First-principles data

(112)-oriented ordered Mg0.5Zn0.5Se surface (space group P-4m2, no. 115)
functional: r2SCAN+rVV10
specific surface energy: 0.6 J m-2

InCd2NaSe3S (space group Cm, no. 8)
functional: r2SCAN+rVV10
formation energy per atom: -0.9 eV/atom

K2Cu(SeO4)2·6H2O (space group P21/c, no. 14)
functional: r2SCAN
minimum hydrogen–oxygen bond distance d_min: 0.98 Å
minimum selenium–oxygen bond distance d_min: 1.64 Å
minimum copper–oxygen bond distance d_min: 1.93 Å
minimum potassium–oxygen bond distance d_min: 2.74 Å

NpSrBa2S6 (space group P21/c, no. 14)
functional: r2SCAN+rVV10
DOS effective mass m_d* of the conduction band: 8.2 m₀
effective density of states in the conduction band at 300 K: 5.9e+20 cm⁻³
energy offset of the next same-spin conduction band: 0.00 eV
effective mass of a hole (m*_h): 6.6 m₀
m_h* (DOS): 9.0 m₀
effective valence band density of states (300 K): 6.8e+20 cm⁻³

ordered AlP0.4As0.2Sb0.4 (space group R3m, no. 160), -3% (0001) biaxial strain
functional: PET-OMat-S (machine-learned potential)
wavenumber of the lowest-lying optical phonon at the Brillouin zone centre (negative if imaginary): 34.86 1/cm

Pu2CeRb3O9 (space group Cm, no. 8)
functional: r2SCAN
total spin magnetization with SOC: 4.73 μB per formula unit

scheelite-type scandium orthovanadate
functional: SCAN
remark: doubtful
CBM effective mass: 3.48 m₀

CoRuMoNb (space group F-43m, no. 216)
functional: PBEsol+SOC
N(E) within ~0.2 eV of E_F: 1.573 states/eV per atom
largest local magnetic moment (spin contribution): 0.483 Bohr magnetons
largest single-atom μ_orb (magnitude): 0.042 Bohr magnetons

CoMg2Cl6 (space group P-31m, no. 162)
functional: r2SCAN+U+rVV10
Co quadrupolar coupling constant C_Q (absolute value): 88.8 MHz
max. NQR freq. (Co): 19.0 MHz
chlorine electric field gradient (V_zz): 3.20 ×10²¹ V/m²
electric field gradient asymmetry η at the chlorine nucleus: 0.67
Cl quadrupolar coupling constant C_Q (absolute value): 6.32 MHz
max. NQR freq. (Cl): 3.39 MHz

CuHg2BS4 (space group I-4), Cu vacancy
functional: r2SCAN with HSE06 band edges
(0/1-) acceptor level above the valence band: 0.03 eV
(0/1-) acceptor level below the conduction band: 1.23 eV

ordered InTe0.5Se0.5 (space group P-6m2, no. 187)
functional: rSCAN
calculated minimum direct energy gap: 0.393 eV

C15 Cr2Hf
functional: r2SCAN
occupation n_5d per Hf atom: 3.1
normalized first moment of the occupied Hf 5d projected density of states about E_F: -1.63 eV
occupation n_3d per Cr atom: 5.1
normalized first moment of the occupied Cr 3d projected density of states about E_F: -1.76 eV

β-dipotassium ditelluride
functional: r2SCAN+rVV10
remark: without LO-TO splitting
ω_max(Γ): 175 1/cm

α-diarsenic tritelluride (space group C2/m, no. 12), conduction electrons
functional: HSE06 with spin–orbit coupling
thermopower S with 1e+18 carriers/cm³ at 300 K: -342 μV/K
thermopower S with 1e+19 carriers/cm³ at 300 K: -171 μV/K
thermopower S with 1e+20 carriers/cm³ at 300 K: -86 μV/K
thermopower S with 1e+21 carriers/cm³ at 300 K: -34 μV/K

(31-2)-oriented Sn4KTe5 surface (space group C2/m, no. 12)
functional: r2SCAN+rVV10
vacuum work function: 4.3 eV

Al2Pd9Hf (space group P4/mmm, no. 123)
functional: r2SCAN
Al quadrupolar coupling constant C_Q (absolute value): 0.145 MHz
max. NQR freq. (Al): 0.044 MHz

ordered BaAu2Ga1.5Al0.5 (space group P-4m2, no. 115)
functional: r2SCAN
Al quadrupolar coupling constant C_Q (absolute value): 2.96 MHz
max. NQR freq. (Al): 0.887 MHz

MnCuTeO6 (space group Pc, no. 7)
functional: r2SCAN+U
mean net atomic charge of Cu from Bader analysis: 1.36 e
mean net atomic charge of Mn from Bader analysis: 2.06 e
mean net atomic charge of Te from Bader analysis: 3.43 e
mean net atomic charge of O from Bader analysis: -1.14 e

Ga3In4Sr (space group P4/mmm, no. 123)
functional: r2SCAN
strontium electric field gradient (V_zz): 0.14 ×10²¹ V/m²
electric field gradient asymmetry η at the strontium nucleus: 0.00
Sr quadrupolar coupling constant C_Q (absolute value): 1.03 MHz
max. NQR freq. (Sr): 0.172 MHz
indium electric field gradient (V_zz): -5.71 ×10²¹ V/m²
electric field gradient asymmetry η at the indium nucleus: 0.18

PtTi2S4Se2 (space group Cm, no. 8)
functional: mBEEF
remark: doubtful: it includes the strain energy of another functional's geometry
formation energy per atom: -1.0 eV/atom

(0001)-oriented Ba2H3Br surface (space group P-3m1, no. 164), outermost layer a half-occupied layer of Br, subsurface Ba
functional: r2SCAN
specific surface energy: 0.4 J m-2

AuNaSe2 (space group P21/c, no. 14), conduction electrons
functional: HSE06 with spin–orbit coupling
peak τ-scaled power factor σS²/τ at 300 K: 20 ×10¹⁰ W/(m K² s)
peak τ-scaled power factor σS²/τ at 600 K: 36 ×10¹⁰ W/(m K² s)
peak τ-scaled power factor σS²/τ at 900 K: 42 ×10¹⁰ W/(m K² s)

PtTlAsO6 (space group P312, no. 149)
functional: HSE12s
calculated energy band gap: 2.1 eV

Np3U2O10 (space group P-1, no. 2)
functional: r2SCAN+U
convex hull distance ΔE_hull: 0.0 meV/atom
ρ: 11.05 g/cm³